Calculated properties

With HSE06+SOC, we obtain for holes in MgMoN2 (P63/mmc) a thermoelectric power at room temperature and a carrier density of 1e+18 cm⁻³ of 396 μV K⁻¹, a thermoelectric power at room temperature and a carrier density of 1e+19 cm⁻³ of 206 μV K⁻¹ and a thermoelectric power at room temperature and a carrier density of 1e+20 cm⁻³ of 69 μV K⁻¹.
Calculations on holes in AgIn(SO4)2 (C2/m) with r²SCAN+SOC (remark: The holes are so heavy that they may hop rather than move in bands, which the calculation assumes) yield a thermoelectric power at room temperature and a carrier density of 1e+18 cm⁻³ of 783 μV K⁻¹, a thermoelectric power at room temperature and a carrier density of 1e+19 cm⁻³ of 585 μV K⁻¹, a thermoelectric power at room temperature and a carrier density of 1e+20 cm⁻³ of 386 μV K⁻¹ and a thermoelectric power at room temperature and a carrier density of 1e+21 cm⁻³ of 186 μV K⁻¹.
With HSE, we obtain for p-type carriers in monoclinic Ga2La4O9 (P2_1/c, #14) (remark: The holes are so heavy that they may hop rather than move in bands, which the calculation assumes) a thermoelectric power at room temperature and a carrier density of 1e+18 cm⁻³ of 755 μV K⁻¹, a thermoelectric power at room temperature and a carrier density of 1e+19 cm⁻³ of 557 μV K⁻¹, a thermoelectric power at room temperature and a carrier density of 1e+20 cm⁻³ of 359 μV K⁻¹ and a thermoelectric power at room temperature and a carrier density of 1e+21 cm⁻³ of 166 μV K⁻¹.
With r²SCAN+SOC, we obtain for holes in ZnInAlSe4 (I-4) a thermoelectric power at room temperature and a carrier density of 1e+18 cm⁻³ of 493 μV K⁻¹, a thermoelectric power at room temperature and a carrier density of 1e+19 cm⁻³ of 307 μV K⁻¹, a thermoelectric power at room temperature and a carrier density of 1e+20 cm⁻³ of 166 μV K⁻¹ and a thermoelectric power at room temperature and a carrier density of 1e+21 cm⁻³ of 72 μV K⁻¹.